DFT results

With DFT-PBEsol, we obtain for cubic W₂Co₂₁B₆ (Fm-3m, No. 225) a resistivity at 300 K of 40.0 μΩ cm. Calculations on hexagonal LaAuAl (P-62m, No. 189) with DFT-r2SCAN yield a resistivity at 300 K of 68.6 μΩ cm. Calculations on monoclinic Ti₂TaC₂ (C2/c, No. 15) with DFT-r2SCAN yield a resistivity at 300 K of 23.4 μΩ cm. Calculations on ZnZr3 (Cmcm) (on the lattice of MgZr3) with DFT-PBEsol (remark: doubtful) yield a resistivity at 300 K of 192.5 μΩ cm. Calculations on NbZrTa2N4 (Pmm2) with DFT-r2SCAN yield a resistivity at 300 K of 31.3 μΩ cm. With DFT-r2SCAN, we obtain for CaNiRuB2 (I-4m2) a resistivity at 300 K of 46.0 μΩ cm. Calculations on monoclinic Ni₃PtSi₄ (P2₁/m, No. 11) with DFT-r2SCAN yield a resistivity at 300 K of 17.0 μΩ cm. With DFT-PBEsol, we obtain for orthorhombic Ti₂WGe₂Si₄ (C222, No. 21) a resistivity at 300 K of 17.2 μΩ cm.